crystal  symmetry  theory  index of refraction along b at a wavelength of 589 nm  refractive index at 589 nm in a direction 37° from the a axis  refractive index (589 nm, 17° from c)
monoclinic Rb2MnBr4  P21/m, monoclinic  r2SCAN+U+rVV10 shifted to the HSE06 gap  1.73  1.73  1.74